| formula | symmetry | system | theory | result |
|---|---|---|---|---|
| Rb2Pa2O5F2 | I4/mmm | - | r2SCAN shifted to the HSE06 gap+SOC | ordinary refractive index at 589 nm 1.80; refractive index along the c axis at 589 nm 1.72 |
| YAg₂GaS₄ | P1, no. 1 | Ga vacancy, Wyckoff position 1a (0.43, 0.55, 0.52) | HSE06 | ε(-/3-) − Ev 0.99 eV; Ec − ε(-/3-) 0.77 eV |
| Rb2PdSb2 | Cmcm | - | HSE06 | calculated minimum vertical gap between the valence and conduction bands 1.56 eV; calculated band gap in the presence of spin-orbit coupling 1.26 eV; calculated minimum direct band gap with spin-orbit coupling 1.52 eV |
| Pd(111) covered by ZrTe₃(001) | - | - | r2SCAN+rVV10 | ideal work of separation 1.85 J m⁻²; minimum atom–atom distance between film and substrate 2.58 Å; work function difference (ZrTe₃ minus Pd) -0.42 eV |
| La₂CdSi₂ | P4/mbm, no. 127 | - | r2SCAN | ρλ product along the least favorable axis 34.9 ×10⁻¹⁶ Ω m² |
| NaMn(SeO₄)₂ | C2/m, no. 12 | - | r2SCAN | effective mass of electrons 9.90 m₀ |
| MnCo4In | F-43m | - | r2SCAN | interband ε2 at 3 eV 12; interband ε2 at 5 eV 6.5 |
| Mg₂ZnTe₃ | Cc, no. 9 | - | QSGW | QSGW direct band gap 3.97 eV |
| GaBPAs | R3m, no. 160 | -1.2% isotropic strain within the (0001) plane | BEEF-vdW | volume per atom 17.1 Å^3/atom |
| Fr₂Te | Pnma, no. 62 | (0 0 1) surface | r2SCAN+rVV10 | surface energy σ 0.24 J m⁻² |
| YTi₂Si₂ | I4/mmm, no. 139 | - | r2SCAN | logarithmic volume derivative of the magnetic moment 0.93; B 110 GPa |
| CuNbO₃ | P2₁/c, no. 14 | - | r2SCAN | Pugh's ductility index (B/G) 3.52; longitudinal sound velocity vL 6.44 km/s; transverse speed of sound 2.92 km/s; Debye-averaged speed of sound 3.30 km/s; Debye temperature 440 K; minimum lattice thermal conductivity 1.4 W/m-K |